First-principles data

BaInGaF₆ in #156, In-site Sn (Sn_In) by hybrid DFT (HSE06) -> E(−1/+1) - E_VBM 3.03 eV, E_CBM - E(−1/+1) 1.78 eV
brannerite-type ZnV₂O₆, Zn-site Li (Li_Zn) by r2SCAN with HSE06 band edges -> E(−1/+3) - E_VBM 1.18 eV, E_CBM - E(−1/+3) 2.64 eV
Y3BiO3 in C2/m, Zr on Y's site, site 4i at 0.13 0 0.9 by hybrid DFT (HSE06) (remark: further charges may be stable) -> E(0/+1) - E_VBM 0.20 eV, E_CBM - E(0/+1) 0.51 eV, E(−1/0) - E_VBM 0.27 eV, E_CBM - E(−1/0) 0.45 eV, E(−3/−1) - E_VBM 0.42 eV, E_CBM - E(−3/−1) 0.29 eV
norsethite BaMg(CO₃)₂ in #167, Ba-on-Mg antisite defect (Ba_Mg) by r2SCAN with HSE06 band edges (remark: further charges may be stable) -> E(0/+1) - E_VBM 1.17 eV, E_CBM - E(0/+1) 5.11 eV, E(−2/0) - E_VBM 5.20 eV, E_CBM - E(−2/0) 1.08 eV
LiCaYBr₆ in #163, Br vacancy (V_Br) by DD-RSH-CAM -> E(0/+1) - E_VBM 5.24 eV, E_CBM - E(0/+1) 1.54 eV, E(−1/0) - E_VBM 5.75 eV, E_CBM - E(−1/0) 1.02 eV
LaSbO₄ in #14, La-site Zr (Zr_La) by r2SCAN with HSE06 band edges (remark: further charges may be stable) -> E(−1/+1) - E_VBM 3.77 eV, E_CBM - E(−1/+1) 1.19 eV
IrF₃ in #167, interstitial Cu atom (Cuᵢ) by r2SCAN with HSE06 band edges -> E(0/+1) - E_VBM 1.92 eV, E_CBM - E(0/+1) 1.31 eV, E(−1/0) - E_VBM 2.26 eV, E_CBM - E(−1/0) 0.97 eV
Ta3N5 in Cmcm, interstitial Ta by r2SCAN with HSE06 band edges (remark: further charges may be stable) -> E(+4/+5) - E_VBM 1.56 eV, E_CBM - E(+4/+5) 0.68 eV, E(+3/+4) - E_VBM 1.82 eV, E_CBM - E(+3/+4) 0.41 eV, E(+1/+3) - E_VBM 1.95 eV